Calculated properties

PBEsol run on B19 TiPd (Pmma) finished: conventional cell volume = 60.43 Å³, number of formula units Z = 2, volume per atom = 15.11 Å³